Formula & Space group & Case & Method & Remark & Result \\
\hline
monoclinic Be2Si2As3P & C2, monoclinic & arsenic-site oxygen (O_As), site 2a at 0 0.24 0 & HSE06 & - & (1+/1−) transition level above the valence band 1.18 eV; (1+/1−) transition level below the conduction band 0.42 eV \\
amorphous Al2O3 & - & C on O's site, mean over sites & HSE06 & this method failed its lab check; a learned potential made the glass & (1−/2−) double acceptor level above the valence band 4.34 eV; (1−/2−) double acceptor level below the conduction band 1.12 eV; (2+/0) transition level above the valence band 2.85 eV; (2+/0) transition level below the conduction band 2.62 eV; (1+/1−) transition level above the valence band 2.98 eV; (1+/1−) transition level below the conduction band 2.48 eV \\
Hf3ZrO8 & I-42m & N on O's site, site 8i at 0.25 0.25 0.1 & r2SCAN with HSE06 band edges & further charges may be stable & (3+/1+) transition level above the valence band 1.89 eV; (3+/1+) transition level below the conduction band 4.27 eV; (1+/1−) transition level above the valence band 2.33 eV; (1+/1−) transition level below the conduction band 3.82 eV \\
CaF2 & Fm-3m & Ca vacancy & PBE0 & - & (1−/2−) double acceptor level above the valence band 2.23 eV \\
olivine-type Mg2SiS4 & Pnma, orthorhombic & native silicon interstitial (Si_i) & HSE06 & - & (4+/2+) transition level above the valence band 1.17 eV; (4+/2+) transition level below the conduction band 2.85 eV; (2+/0) transition level above the valence band 2.03 eV; (2+/0) transition level below the conduction band 2.00 eV; (0/1−) acceptor level above the valence band 2.95 eV; (0/1−) acceptor level below the conduction band 1.08 eV \\
rhombohedral La2OSeF2 & R-3m, rhombohedral & hydrogen at an interstitial site (H_i) & r2SCAN with HSE06 band edges & - & (1+/1−) transition level above the valence band 1.85 eV; (1+/1−) transition level below the conduction band 1.91 eV \\
orthorhombic Sn2MgO3 & Pnma, orthorhombic & native oxygen interstitial (O_i) & HSE06 & further charges may be stable & (0/2−) transition level above the valence band 1.28 eV; (0/2−) transition level below the conduction band 0.34 eV \\
trigonal InKBr3 & P-3, trigonal & vacancy on the bromine sublattice (V_Br), site 6g at 0.09 0.39 0.12 & DD-RSH-CAM & - & (1+/1−) transition level above the valence band 3.31 eV; (1+/1−) transition level below the conduction band 1.36 eV \\
alpha-zirconium diiodide & P2_1/m, monoclinic & vacancy on the iodine sublattice (V_I), site 2e at 0.1 0.25 0.11 & DD-RSH-CAM & - & (1+/0) donor level above the valence band 0.08 eV; (1+/0) donor level below the conduction band 0.51 eV \\
orthorhombic GaSc3Te6 & Cmc2_1, orthorhombic & vacancy on the gallium sublattice (V_Ga) & HSE06 & - & (1+/1−) transition level above the valence band 0.33 eV; (1+/1−) transition level below the conduction band 0.72 eV; (1−/3−) transition level above the valence band 0.62 eV; (1−/3−) transition level below the conduction band 0.43 eV \\
K6Na3GaSb4 & P63/mmc & interstitial Sb & r2SCAN+rVV10 with HSE06 band edges & - & (1+/0) donor level above the valence band 0.02 eV; (1+/0) donor level below the conduction band 1.36 eV \\
Y3CuGeSe7 & P63 & Ge on Y's site & r2SCAN with HSE06 band edges & further charges may be stable & (0/1−) acceptor level above the valence band 0.37 eV; (0/1−) acceptor level below the conduction band 1.69 eV \\